Simulation summary

Calculations on Zn₂NiRh (P4/mmm, No. 123) with r²SCAN yield a unit cell volume of 50.05 Å³ and a number of atoms in the cell of 4.
Calculations on Co₂₁Mo₂B₆ (Fm3̄m, No. 225) with r²SCAN yield a unit cell volume (Z = 4) of 1128 Å³ and a volume per atom of 9.720 Å³.
Calculations on CrB-type VB with PET-MAD-S 1.6 (machine-learned potential) yield a volume of the conventional unit cell (Z = 4) of 72.02 Å³.
With MACE-MPA-0 (machine-learned potential), we obtain for Sb₂Se (C2/m, No. 12) (remark: doubtful: it relaxed to a cell whose proportions differ from the given one's by over 8%) a unit-cell volume (Z = 8) of 833.2 Å³.
Calculations on PdNbTi₂ (Fm3̄m, No. 225) with r2SCAN+SOC yield a unit-cell volume (Z = 4) of 255.7 Å³.
Calculations on tetragonal perovskite VPbO₃ with r²SCAN yield a unit cell volume of 68.30 Å³ and a number of atoms in the cell of 5.
Calculations on BaGe₂O₅ (Cmce, No. 64) with HSE yield a unit cell volume of 787.8 Å³, a number of atoms in the cell of 64 and a volume per atom of 12.31 Å³.
Calculations on SrCu2Ge2 (I4/mmm) with r2SCAN+SOC yield a volume of the unit cell of 184.2 Å³, a number of atoms in the cell of 10 and a volume per atom of 18.42 Å³.
With DFT-LDA, we obtain for SnSi2 (I-4m2) a volume of the conventional unit cell of 291.1 Å³ and a number of atoms in the cell of 12.
Calculations on ZrYCl₇ (R3, No. 146) with r2SCAN+D4 yield a cell volume V (hexagonal axes, 27 atoms) of 798.4 Å³.
Calculations on FeCoNiO₄ (Imma, No. 74) with HSE yield a conventional cell volume (28 atoms) of 285.0 Å³ and a volume per atom of 10.18 Å³.
Calculations on CuCl2 (P-1) with r2SCAN+rVV10 yield a unit cell volume (Z = 4) of 245.3 Å³ and a volume per atom of 20.44 Å³.
With GGA-PBEsol, we obtain for Ag₂GeS₃ (Cc, No. 9) a volume of the conventional unit cell (24 atoms) of 515.4 Å³.
Calculations on Ta2VW3 (Cmmm) with GGA-PBE yield a cell volume (12 atoms) of 194.4 Å³.
Calculations on MoY₃Na₃O₈ (C2/m, No. 12) with r2SCAN+U yield a unit cell volume (Z = 2) of 424.2 Å³.
Calculations on Zn₂SrBa (P4/mmm, No. 123) with DFT-LDA yield a unit cell volume of 104.8 Å³ and a number of formula units Z of 1.
With SevenNet-0 (machine-learned potential), we obtain for HgZr₃ (Pm3̄n, No. 223) a conventional cell volume (Z = 2) of 177.0 Å³.
With PET-OMat-S (machine-learned potential), we obtain for CuSn4 (Ccce) a volume of the conventional unit cell of 500.4 Å³ and a number of formula units Z of 4.
Calculations on Cu₂AgMg (I4/mmm, No. 139) with HSE yield a cell volume V (8 atoms) of 120.1 Å³.
With r²SCAN, we obtain for GaPd₂Si (P2₁, No. 4) a unit-cell volume of 114.8 Å³ and a number of formula units Z of 2.
With r²SCAN, we obtain for Cd₂MgYBaLiSb₄ (P2₁/m, No. 11) a conventional cell volume of 591.8 Å³ and a number of formula units Z of 2.
With r2SCAN+rVV10, we obtain for C10H12Cl2CuN4O2 (P-1) a cell volume of 642.3 Å³ and a number of atoms in the cell of 62.
With r2SCAN+SOC, we obtain for CaAg2Ge (R-3m) a cell volume (hexagonal axes) of 260.0 Å³ and a number of formula units Z of 3.
Calculations on AlMg₂SbN₄ (Pmn2₁, No. 31) with HSE yield a unit cell volume (16 atoms) of 199.5 Å³.